First-principles data

We ran SevenNet-l3i5 (machine-learned potential) on GaIn₃AlN₅ (Imm2) and found that its cell volume is 280.0 Å³, its number of formula units Z is 2 and its volume per atom is 14.00 Å³.
We ran r²SCAN on kagome CoSn and found that its conventional cell volume is 99.96 Å³ and its number of formula units Z is 3.